Ru₆Sc₅Zr (#71) by r²SCAN => colour CIELAB (L*) 72, colour CIELAB (a*) -6, colour CIELAB (b*) 2, colour CIELAB (C*) 6
HfP₂Sn₃Zr₄ (#69) by MACE-MPA-0 (machine-learned potential) => lowest optical phonon at the zone centre (negative if imaginary) -148.2 cm⁻¹
Sr2ZrO4 (Pbam) by r²SCAN => shear modulus 61.8 GPa, Young's modulus 158 GPa, Poisson ratio 0.28, density 5.23 g/cm³, hydrostatic bulk modulus 119 GPa, universal anisotropy index 0.44
zinc arsenate (#15) by r²SCAN => elastic constant (C11) 83.5 GPa, elastic constant (C12) 35.1 GPa, elastic constant (C13) 6.9 GPa, elastic constant (C22) 104 GPa, elastic constant (C23) 26.0 GPa, elastic constant (C33) 14.1 GPa